Simulation summary

DFT (r2SCAN) predicts that perovskite NdRhO3 (Pnma, no. 62) (evaluated at temperature T = 600 K) has a lattice thermal conductivity along the a axis within a single 100 nm grain of 3.3 W m⁻¹ K⁻¹, an intragranular κ_lat along the b axis (grain size 100 nm) of 3.0 W m⁻¹ K⁻¹ and an intragrain lattice thermal conductivity along c for a grain size of 100 nm of 2.8 W m⁻¹ K⁻¹.

DFT (r2SCAN) gives LiSr2AlSi2 (Ibam) a volume-normalized absorption cross section of a small nanosphere in water (400–700 nm) of 9.1 μm²/μm³ and a volume-normalized absorption cross section of a small nanosphere in water (700–1350 nm) of 2.1 μm²/μm³.

DFT (r2SCAN) gives WO2(SeO3) (Cc) an ε_inf of 4.42, an ionic dielectric constant ε_ion of 25.4, a refractive index n of 2.10, a double refraction of 0.330, a normal-incidence reflectivity from ε∞ of 0.126 and a high-frequency polarizability α∞ of 12.4 Å³ per formula unit.

r²SCAN+rVV10 gives ordered Hg0.5Zn0.5Te (Pmn2_1, no. 31) a bulk modulus K of 47 GPa.